Calculations on MoTeSe (space group P63mc, hexagonal) with optB86b-vdW yield a total spin moment of 0.00 μB/formula unit.
Calculations on Ti3FeBe3Si2 (space group P-62m, hexagonal) with PBE yield a total spin moment of 0.00 μB/formula unit.
With r2SCAN+rVV10, we obtain for Ca3ZnO4 (space group P4/mmm, tetragonal) a total spin moment of 0.00 μB/formula unit.
With r2SCAN+rVV10, we obtain for MgCd2ZnS4 (space group I-4, tetragonal) a total spin moment of 0.00 μB/formula unit.
With r2SCAN, we obtain for Na2TiO3 (space group Fddd, orthorhombic) a total spin moment of 0.00 μB/formula unit.
With LDA, we obtain for Nb2V2Au3 (space group P3m1, trigonal) (remark: not the ground state) a total spin moment of 1.21 μB/formula unit.
With r2SCAN+rVV10, we obtain for KTl5S3 (space group C2/m, monoclinic) a total spin moment of 0.00 μB/formula unit.
With r2SCAN, we obtain for SrPd2Al (space group Pmmn, orthorhombic) a total spin moment of 0.00 μB/formula unit.
With r2SCAN0, we obtain for LaLuCl6 (space group P312) a total spin moment of 0.00 μB/formula unit.
With vdW-DF-cx, we obtain for CsNdTe2 (space group P63/mmc, hexagonal) (remark: 4f moments left out) a total spin moment of 0.00 μB/formula unit.
Calculations on Y3UO6 (space group R-3, rhombohedral) with r2SCAN+U (remark: the magnetic order is undecided) yield a total spin moment of 3.0 μB/formula unit.
With r2SCAN, we obtain for Hg2SO4 (space group P2/c) a total spin moment of 0.00 μB/formula unit.
With r2SCAN+rVV10, we obtain for PbAlAsO6 (space group P312, trigonal) a total spin moment of 0.00 μB/formula unit.
Calculations on Bi2Mg4Te3I2 (space group P-3m1) with optB86b-vdW yield a total spin moment of 0.00 μB/formula unit.
Calculations on SrV2O6 (space group Pnma, orthorhombic) with r2SCAN yield a total spin moment of 0.00 μB/formula unit.
With r2SCAN, we obtain for LiAsSe (space group P21/m, monoclinic) a total spin moment of 0.00 μB/formula unit.
With HSE06, we obtain for La2FeTiO6 (space group Fm-3m, cubic) (remark: another spin order may be lower) a total spin moment of 4.03 μB/formula unit.
Calculations on MgFeCu2 (space group P4/nmm, tetragonal) with r2SCAN (remark: the magnetic order is undecided) yield a total spin moment of 2.79 μB/formula unit.
Calculations on MgAlTe2Br (space group P3m1, trigonal) with r2SCAN+rVV10 yield a total spin moment of 0.00 μB/formula unit.
Calculations on NaBaTiTaO6 (space group F-43m) with HSE06 yield a total spin moment of 0.00 μB/formula unit.
With PBE+U, we obtain for SrMn2F8 (space group I422, tetragonal) a total spin moment of 0.00 μB/formula unit.
Calculations on Mo2NbVSe8 (space group Pmm2, orthorhombic) with HSE06+D3(BJ) (remark: another spin order may be lower) yield a total spin moment of 1.65 μB/formula unit.
Calculations on Zr5AlSi2N (space group C2/c) with r2SCAN yield a total spin moment of 0.00 μB/formula unit.
With r2SCAN, we obtain for CaEu2TaO6 (space group P21/c, monoclinic) a total spin moment of 0.00 μB/formula unit.